Computed values

When orthorhombic Cu2SiS3 (Cmc2_1, no. 36) is calculated with r2SCAN meta-GGA, the formation energy from the elements is -0.6 eV atom⁻¹.

We ran r2SCAN meta-GGA on orthorhombic AgPt3Cu2Al3 (Pmm2, no. 25) and found that its cell volume per atom is 17 Å³/atom.